PBEsol, quasi-harmonic to first order, at constant pressure, with the electrons' part, if any run on La3PbC [Pm-3m] finished: heat capacity at constant pressure at 300 K by PBEsol = 122.0 J/(mol K)
PBEsol, quasi-harmonic to first order, at constant pressure, with the electrons' part, if any run on trigonal Mg₇Na₅Sr₆ [P-3m1] finished: heat capacity at constant pressure at 300 K by PBEsol = 463 J/(mol K)